[r²SCAN] tetragonal ZrFe2B2 (I4/mmm): lightness (L*) = 78, a* value = 1, colour coordinate b* = 2, chroma C* = 2
[r²SCAN] tetragonal CaLa5Mg4 (P4/mmm): Ca 3d PDOS at EF (states/eV/Ca atom) = 0.34, La 5d PDOS at EF (states/eV/La atom) = 1.20, La 4f PDOS at EF (states/eV/La atom) = 0.11
[r²SCAN] orthorhombic TiMn2Rh3 (Cmmm): principal EFG component Vzz at the Ti site = 0.33 ×10²¹ V/m², EFG asymmetry parameter η at the Ti site = 0.31, unsigned quadrupole coupling constant (QCC) of Ti = 1.97 MHz, highest nuclear quadrupole resonance frequency of titanium = 0.418 MHz
[GGA-PBEsol] Ga2CO (I-42d): effective mass of electrons = 0.16 mₑ
[r²SCAN] monoclinic SrAg3Ga9 (C2/m): absorptive part of the interband relative permittivity at 0.5 eV = 152, absorptive part of the interband relative permittivity at 0.75 eV = 111, absorptive part of the interband relative permittivity at 1 eV = 70, absorptive part of the interband relative permittivity at 1.25 eV = 51, absorptive part of the interband relative permittivity at 1.5 eV = 41, absorptive part of the interband relative permittivity at 2 eV = 25
[AMSET without the carriers' screening of phonons (r²SCAN's bands fitted to HSE06's, with spin-orbit coupling)] Mg2HgS3 (Cmc21), temperature: 600, bands: hse06, carriers: electrons, doping: 19: thermoelectric power from AMSET for 10¹⁹ electrons/cm³ at 600 K = -225 uV/K, peak n-type thermoelectric power factor S²σ at 600 K from AMSET = 2.4 μW/(cm K²), maximum n-type power factor along the best axis at 600 K (AMSET) = 2.6 μW/(cm K²), thermoelectric power factor (PF) anisotropy ratio, best/worst axis, with electron doping optimised for the best axis (AMSET, T = 600 K) = 1.1, maximum n-type thermoelectric figure of merit at 600 K for an assumed κL = 0.13
[r²SCAN+U] monoclinic Ba16Mn7VO32 (C2/m): volume = 14.8 A^3/atom
[r²SCAN] V3W2Si3 (Ibam): K0 = 244 GPa
[MACE-MPA-0 (machine-learned potential)] Sc2Zn3Al (P63/mmc) (remark: without LO-TO splitting): top zone-centre optical mode = 271 cm^-1
[GGA-PBEsol] tetragonal LiAl3As2Se2 (P-4m2): volume = 22.8 A^3/atom
[r²SCAN+rVV10] triclinic C36H34CoN2O6 (P-1): electron DOS effective mass = 2.4 mₑ, effective conduction band density of states (300 K) = 9.3e+19 cm^-3, energy difference from the first conduction band to the next with the same spin = 0.39 eV, energy distance to the bottom of the conduction band of opposite spin = 0.00 eV, hole effective mass mp* = 19 mₑ, density-of-states mass md* for holes = 7.1 mₑ
[HSE] (11-20)-oriented hexagonal SrTiSn3 surface (P6_3/mmc), 3.5 Å thick: D(E) averaged from about 0.2 eV below to about 0.2 eV above EF = 0.802 states/eV per atom